Calculated properties

formula  space group  method  unit cell volume (14 atoms) [Å³]
tetragonal H4K2Pt  P42/mnm  r²SCAN  252.6